We ran HSE06+D3(BJ) on B substituting for C in ZnC in P-3m1 (1 in 18) and found that its substitution energy E$_{sub}$ is 0.06 eV.
When C11H10N2O4 in P-1 is calculated with r2SCAN+rVV10, the bulk elastic modulus is 14 GPa.
When Eu2ZnVO2S2 in P3m1 is calculated with r²SCAN, the Fermi-level density of states is 0.33 per eV per atom.
When tetragonal Pb$_{3}$CdSSe$_{3}$ in P4mm, no. 99 ((001) biaxial strain, ε = +0.5%) is calculated with r²SCAN, the volume per atom is 27.6 Å3/atom.